Computed values

Calculations on tetragonal YNi$_2$Si$_3$ (space group I4/mmm) with r²SCAN yield a states at the Fermi level of 0.47 per eV per atom.

With r²SCAN, we obtain for V4W2Zn3C3 (space group C2/c) a states at the Fermi level of 0.41 per eV per atom.

Calculations on BaFeF6 (space group R-3m) with r2SCAN+U yield a states at the Fermi level of 0.52 per eV per atom.

Calculations on orthorhombic NbRh$_2$Au (space group Pmmn) with r²SCAN yield a states at the Fermi level of 0.60 per eV per atom.

Calculations on monoclinic BiInS$_2$ (space group C2/m) with r2SCAN+rVV10 yield a states at the Fermi level of 0.030 per eV per atom.

Calculations on monoclinic Fe$_4$ZnN (space group C2/c) with r²SCAN yield a states at the Fermi level of 0.55 per eV per atom.

Calculations on cubic Ni$_6$Cu$_2$N (space group Fm$\bar{3}$m) with r²SCAN yield a states at the Fermi level of 0.68 per eV per atom.

Calculations on monoclinic Yb$_2$IrGe$_2$ (space group C2/m) with r²SCAN yield a states at the Fermi level of 1.63 per eV per atom.